r2SCAN meta-GGA run on Ru-Pd-Al compound Ru₂PdAl₃ (P4/mmm) finished: unscreened Drude ħω_p = 5.43 eV, minimum unscreened ħω_p over polarizations = 3.95 eV, solar absorptance α_s (opaque) = 43 %, light transmittance τ_v of a 10 nm layer = 37 %, mean imaginary dielectric constant ε₂ due to interband transitions at wavelengths of 800 to 2500 nm = 24
r2SCAN meta-GGA run on Sc-Zr-Ru compound Sc₃ZrRu (C2/m) finished: unscreened Drude ħω_p = 2.17 eV, minimum unscreened ħω_p over polarizations = 1.62 eV, lowest-energy plasmon = 13.39 eV, solar absorptance α_s (opaque) = 44 %, light transmittance τ_v of a 10 nm layer = 25 %, width of the hyperbolic region = 0.00 eV
r2SCAN meta-GGA run on Sr-Pt-Zn compound Sr₂Pt₃Zn₄ (Cmce) finished: unscreened Drude ħω_p = 3.70 eV, minimum unscreened ħω_p over polarizations = 2.96 eV, lowest-energy plasmon = 11.24 eV, localized surface plasmon resonance quality factor −ε_1/ε_2 at 633 nm = 0.26, solar absorptance α_s (opaque) = 39 %, light transmittance τ_v of a 10 nm layer = 30 %
r2SCAN+U run on SrCaFeSnO₆ (F4̄3m) finished: unscreened Drude ħω_p = 2.02 eV, solar absorptance α_s (opaque) = 75 %, light transmittance τ_v of a 10 nm layer = 89 %, mean imaginary dielectric constant ε₂ due to interband transitions at wavelengths of 800 to 2500 nm = 7.7
r2SCAN meta-GGA run on BaAg4As3 (P4/mmm) finished: unscreened Drude ħω_p = 3.46 eV, minimum unscreened ħω_p over polarizations = 3.38 eV, lowest-energy plasmon = 12.59 eV, solar absorptance α_s (opaque) = 58 %, light transmittance τ_v of a 10 nm layer = 43 %, width of the hyperbolic region = 0.00 eV
r2SCAN meta-GGA run on Ni-Zn-Al compound Ni₉Zn₂Al (P4/mmm) finished: unscreened Drude ħω_p = 4.78 eV, minimum unscreened ħω_p over polarizations = 4.46 eV, localized surface plasmon resonance quality factor −ε_1/ε_2 at 633 nm = 0.54, solar absorptance α_s (opaque) = 32 %, light transmittance τ_v of a 10 nm layer = 22 %, width of the hyperbolic region = 0.00 eV
r2SCAN meta-GGA run on CaIrGe₂Si (I4mm) finished: unscreened Drude ħω_p = 4.50 eV, minimum unscreened ħω_p over polarizations = 4.11 eV, lowest-energy plasmon = 17.45 eV, localized surface plasmon resonance quality factor −ε_1/ε_2 at 633 nm = 0.60, solar absorptance α_s (opaque) = 40 %, light transmittance τ_v of a 10 nm layer = 31 %
r2SCAN meta-GGA run on Mg-Cu-Al compound Mg₁₄CuAl (P6̄m2) finished: unscreened Drude ħω_p = 5.36 eV, minimum unscreened ħω_p over polarizations = 5.27 eV, lowest-energy plasmon = 11.38 eV, localized surface plasmon resonance quality factor −ε_1/ε_2 at 633 nm = 2.7, solar absorptance α_s (opaque) = 13 %, light transmittance τ_v of a 10 nm layer = 21 %
r2SCAN meta-GGA run on Nb-V-Fe compound Nb₂VFe (P4/mmm) finished: unscreened Drude ħω_p = 5.87 eV, minimum unscreened ħω_p over polarizations = 5.41 eV, lowest-energy plasmon = 10.96 eV, solar absorptance α_s (opaque) = 36 %, light transmittance τ_v of a 10 nm layer = 16 %, width of the hyperbolic region = 0.00 eV
r2SCAN meta-GGA run on HoAl3 (R-3m) finished: unscreened Drude ħω_p = 4.01 eV, minimum unscreened ħω_p over polarizations = 3.91 eV, lowest-energy plasmon = 15.14 eV, localized surface plasmon resonance quality factor −ε_1/ε_2 at 633 nm = 0.01, solar absorptance α_s (opaque) = 38 %, light transmittance τ_v of a 10 nm layer = 15 %
r2SCAN meta-GGA run on Pd-Pt-Ag compound Pd₃Pt₂Ag₃ (Immm) finished: unscreened Drude ħω_p = 5.35 eV, minimum unscreened ħω_p over polarizations = 4.55 eV, lowest-energy plasmon = 22.35 eV, localized surface plasmon resonance quality factor −ε_1/ε_2 at 633 nm = 0.62, solar absorptance α_s (opaque) = 31 %, light transmittance τ_v of a 10 nm layer = 26 %
r2SCAN meta-GGA run on La-Co-Au compound La₅CoAu₂ (Pbam) finished: unscreened Drude ħω_p = 2.25 eV, minimum unscreened ħω_p over polarizations = 1.81 eV, lowest-energy plasmon = 11.17 eV, localized surface plasmon resonance quality factor −ε_1/ε_2 at 633 nm = 0.32, solar absorptance α_s (opaque) = 38 %, light transmittance τ_v of a 10 nm layer = 25 %
r2SCAN meta-GGA run on Ba-Mg-Ag compound BaMg₃Ag₂ (C2/m) finished: unscreened Drude ħω_p = 4.10 eV, minimum unscreened ħω_p over polarizations = 2.72 eV, lowest-energy plasmon = 8.43 eV, localized surface plasmon resonance quality factor −ε_1/ε_2 at 633 nm = 1.4, solar absorptance α_s (opaque) = 23 %, light transmittance τ_v of a 10 nm layer = 38 %
r2SCAN+rVV10 run on La₃SiN (Pnma) finished: unscreened Drude ħω_p = 2.43 eV, minimum unscreened ħω_p over polarizations = 2.20 eV, lowest-energy plasmon = 11.94 eV, solar absorptance α_s (opaque) = 51 %, light transmittance τ_v of a 10 nm layer = 31 %, width of the hyperbolic region = 0.00 eV
r2SCAN meta-GGA run on CaLaPt2Zn2 (P-3m1) finished: unscreened Drude ħω_p = 4.44 eV, minimum unscreened ħω_p over polarizations = 3.57 eV, lowest-energy plasmon = 11.77 eV, localized surface plasmon resonance quality factor −ε_1/ε_2 at 633 nm = 0.64, solar absorptance α_s (opaque) = 40 %, light transmittance τ_v of a 10 nm layer = 38 %